Calculated properties

At the DFT-HSE06 level, Mg on Hf's site next to Mg on Hf's site in HfZrO4 in Pc (an ordered alloy) (remark: the host may rearrange around Mg_Hf–Mg_Hf(0)) shows a metastable (0/−) CTL above the VBM of 1.56 eV and a metastable (0/−) CTL below the CBM of 4.02 eV.
According to DFT-HSE06, O on P's site next to Se on P's site in zinc-blende InP in F-43m (remark: the host may rearrange around O_P–Se_P(0)) has a metastable (+/0) CTL above the VBM of 0.83 eV and a metastable (+/0) CTL below the CBM of 0.52 eV.
According to DFT-r2SCAN, the gallium–gallium complex (GaAl–GaAl) in theta-aluminum oxide (remark: some electrons of Ga_Al–Ga_Al(-2) may be the host's own; the host may rearrange around Ga_Al–Ga_Al(-2)) has a metastable (−/2−) CTL above the VBM of 5.64 eV.
At the PBE0 level, a vacancy of Si next to interstitial H in HfSiO4 in I41/amd shows a metastable (2−/3−) CTL above the VBM of 3.04 eV.
According to DFT-HSE06, the germanium–nitrogen complex (GeGa–NO) in monoclinic gallium(III) oxide (remark: the host may rearrange around Ge_Ga–N_O(+3)) has a metastable (4+/3+) CTL above the VBM of 0.15 eV and a metastable (4+/3+) CTL below the CBM of 4.03 eV.
According to DFT-HSE06, Cl on Te's site next to Cl on Te's site in ZnTe in F-43m (remark: the host may rearrange around Cl_Te–Cl_Te(-2)) has a metastable (−/2−) CTL above the VBM of 1.87 eV and a metastable (−/2−) CTL below the CBM of 0.37 eV.
At the DFT-r2SCAN level, the scandium–strontium complex (ScHf–SrHf) in baddeleyite-type hafnia shows a metastable (2−/3−) CTL above the VBM of 0.97 eV.
According to DFT-r2SCAN, a vacancy of O next to interstitial H in hexagonal La2O3 in P-3m1 (remark: the atom fills the vacancy) has a metastable (2+/+) CTL above the VBM of 0.36 eV, a metastable (+/0) CTL above the VBM of 4.04 eV and a metastable (0/−) CTL above the VBM of 4.05 eV.
According to DFT-HSE06, the indium–oxygen complex (InGa–OAs) in ZB gallium arsenide has a metastable (+/0) CTL above the VBM of 1.00 eV, a metastable (+/0) CTL below the CBM of 0.35 eV, a metastable (0/−) CTL above the VBM of 0.71 eV and a metastable (0/−) CTL below the CBM of 0.64 eV.
According to DFT-HSE06, the silicon–hydrogen complex (Si_Al–H_i) in zinc-blende aluminum arsenide in F-43m has a metastable (2+/+) CTL above the VBM of 0.84 eV, a metastable (2+/+) CTL below the CBM of 1.25 eV, a metastable (+/0) CTL above the VBM of 0.21 eV and a metastable (+/0) CTL below the CBM of 1.88 eV.
At the DFT-r2SCAN level, the vacancy–hydrogen complex (V_Ca–H_i) in fluorite calcium fluoride shows a metastable (−/2−) CTL above the VBM of 7.06 eV.
At the DFT-r2SCAN level, Si on N's site next to a vacancy of N in β-Si3N4 in P63/m shows a metastable (0/−) CTL above the VBM of 2.87 eV and a metastable (−/2−) CTL above the VBM of 3.07 eV.